DFT results

When amorphous 54.8HfO2-26.9ZrO2-7.5Al2O3-10.8TiO2 (mol%) is calculated with r²SCAN+rVV10 (remark: a learned potential made the glass), the ion-clamped dielectric constant is 4.48 and the static relative permittivity is 20.2.
We ran HSE on K4Au4SnSi (C2, monoclinic) and found that its density of states within about 0.2 eV of the Fermi energy is 0.183 states/eV per atom.
We ran r²SCAN+rVV10 on K3Y3TiSe8 (R-3m, rhombohedral) and found that its effective mass of electrons in the (001) plane is 1.6 m0 and its electron effective mass along the c axis is 8.9 m0.
We ran r²SCAN on SrCuP (P63/mmc, hexagonal) and found that its root mean square atomic displacement (Sr, ∥ c, 298 K) is 0.087 Å, its rms thermal displacement of Sr atoms normal to the c axis at 298 K is 0.086 Å, its root mean square atomic displacement (Cu, ∥ c, 298 K) is 0.093 Å, its rms thermal displacement of Cu atoms normal to the c axis at 298 K is 0.088 Å, its root mean square atomic displacement (P, ∥ c, 298 K) is 0.097 Å and its rms thermal displacement of P atoms normal to the c axis at 298 K is 0.074 Å.
We ran r²SCAN+U on Cu3MgFe4O12 (Im-3, cubic) and found that its elastic shear modulus is 86.0 GPa, its E-modulus is 226 GPa, its negative ratio of transverse to axial strain is 0.31, its mass per unit volume is 5.37 g/cm3, its hydrostatic bulk modulus is 202 GPa and its A^U is 0.00.
When Sc2Fe3Si (P63/mmc, hexagonal) is calculated with PBEsol+DMFT at 600 K with a fixed double counting, paramagnetic, the paramagnetic DMFT band gap is 0.0 eV, the DMFT quasiparticle mass enhancement m*/m_b is 2.67, the γ per formula unit (DMFT) is 117.3 mJ/(mol K²), the largest unscreened (instantaneous) local moment along one axis within DMFT is 2.05 μB and the largest long-time local moment (z component, paramagnetic DMFT) is 1.12 μB.
When holes in the valence band of Sr3LaTa3O12 (R3m, rhombohedral) is calculated with r²SCAN with spin–orbit coupling, the absolute Seebeck coefficient S(T = 900 K) at doping level N = 1e+18 cm⁻³ is 842 uV/K, the absolute Seebeck coefficient S(T = 900 K) at doping level N = 1e+19 cm⁻³ is 644 uV/K, the absolute Seebeck coefficient S(T = 900 K) at doping level N = 1e+20 cm⁻³ is 446 uV/K and the absolute Seebeck coefficient S(T = 900 K) at doping level N = 1e+21 cm⁻³ is 248 uV/K.
We ran r²SCAN+rVV10 on Tl3Mg2Br7 (Cmmm) and found that its formation energy is -1.3 eV atom⁻¹.
Measurements on VN (cubic, Fm-3m) find a C44 of 132 GPa (epitaxial single-crystal film on MgO(001), 2.6 um thick, SAW velocity directional variation). We ran GGA-PBE on rock-salt VN and found that its elastic constant C33 is 608 GPa, its elastic constant C44 is 124 GPa and its elastic constant C66 is 124 GPa.
When Y3Cu2 (Cmmm) is calculated with r²SCAN, the yttrium 4d occupation number per atom is 2.1, the Y 4d-band center vs. E_F (occupied states) is -1.52 eV, the copper 3d occupation number per atom is 9.7 and the Cu 3d-band center vs. E_F (occupied states) is -3.45 eV.
We ran r²SCAN+U on Cs4Rb2ZnCoO5 (Cm, monoclinic) and found that its convex hull distance ΔE_hull is 0.0 meV/atom and its mass per unit volume is 4.80 g/cm3.
We ran r²SCAN+rVV10 with HSE06 band edges on cubic Ge(110) grown on tetragonal InGaP2(100) [zincblende (110)] (remark: not checked against measurements) and found that its hole barrier from Ge into InGaP2 is 0.95 eV and its electron barrier from InGaP2 into Ge is -0.16 eV.